Calculated properties

With HSE06 hybrid DFT, we obtain for Sc4Zn3CdSn4 (space group Imm2) a cell volume (24 atoms) of 495.7 Å³. Calculations on HfNbO4 (space group Pmmn) with r2SCAN meta-GGA yield a volume of the conventional unit cell (Z = 2) of 130.1 Å³ and a volume per atom of 10.84 Å³. With r2SCAN meta-GGA, we obtain for HfPd12Al3 (space group P4/mmm) a unit cell volume of 237.6 Å³ and a number of formula units Z of 1. With optB88-vdW, we obtain for TaVMo2 (space group C2/m) a unit cell volume of 126.6 Å³ and a number of formula units Z of 2. Calculations on SnHfSi2O7 (space group C2) with MACE-MPA-0 (machine-learned potential) yield a conventional cell volume of 288.4 Å³ and a number of atoms in the cell of 22. Calculations on δ′-dititanium nitride (space group I41/amd) with GFN1-xTB (tight binding) yield a volume of the unit cell (12 atoms) of 146.7 Å³. With GGA-PBE, we obtain for zinc-blende CdSe (space group F-43m) a cell volume of 235.5 Å³ and a number of atoms in the cell of 8. With r²SCAN+rVV10, we obtain for RbAuBr3 (space group C2/m) a conventional cell volume of 650.6 Å³, a number of atoms in the cell of 20 and a volume per atom of 32.53 Å³. With r²SCAN+rVV10, we obtain for BiIr2O7 (space group Imma) a cell volume V (40 atoms) of 504.4 Å³. Calculations on IrCu4Al3 (space group P3m1) with r2SCAN meta-GGA yield a cell volume of 106.5 Å³ and a number of formula units Z of 1. With MACE-MPA-0+D3(BJ) (machine-learned potential), we obtain for Ba4ZrTiSn2O12 (space group I4/mmm) a conventional cell volume (40 atoms) of 565.6 Å³. Calculations on BaZrIr6Si4 (space group P6/mmm) with PET-OMat-S (machine-learned potential) yield a unit cell volume (12 atoms) of 202.0 Å³ and a volume per atom of 16.83 Å³. With DFT-LDA, we obtain for InHgBi2P2 (space group Pm) a volume of the conventional unit cell of 145.2 Å³, a number of formula units Z of 1 and a volume per atom of 24.20 Å³. Calculations on V4WC4O (space group R-3m) with r2SCAN meta-GGA yield a unit-cell volume (hexagonal axes, Z = 3) of 280.1 Å³ and a volume per atom of 9.335 Å³. Calculations on K2Ge2Si2O7 (space group P-3m1) with r2SCAN meta-GGA yield a unit cell volume (13 atoms) of 192.1 Å³. With PET-OMAD-S (machine-learned potential), we obtain for ordered In0.75Ga0.25 (space group Pm-3m) a unit cell volume of 95.21 Å³, a number of atoms in the cell of 4 and a volume per atom of 23.80 Å³. Calculations on Cs2HgSnTe4 (space group C2/c) with r²SCAN+rVV10 yield a unit cell volume of 2736 Å³, a number of atoms in the cell of 64 and a volume per atom of 42.75 Å³. With r²SCAN+rVV10, we obtain for Zn2PoO3Cl2 (space group P21/m) a cell volume V (16 atoms) of 271.2 Å³. With r²SCANh, we obtain for TlAgPbAs2S5 (space group P-1) a cell volume (20 atoms) of 496.6 Å³. Calculations on Nb2TaMo (space group Fm-3m) with HSE06 hybrid DFT yield a unit cell volume (Z = 4) of 273.4 Å³. With GGA-PBEsol, we obtain for α-copper indium diselenide a unit-cell volume of 385.8 Å³ and a number of atoms in the cell of 16. Calculations on rock-salt lithium bromide with HSE06 hybrid DFT yield a volume of the unit cell (8 atoms) of 164.6 Å³ and a volume per atom of 20.58 Å³. Calculations on Zn2NI (space group Pnma) with r²SCAN+rVV10 yield a cell volume V (Z = 4) of 312.0 Å³. Calculations on GaAl4BP6 (space group Cm) with GFN1-xTB (tight binding) yield a unit-cell volume (Z = 2) of 478.6 Å³.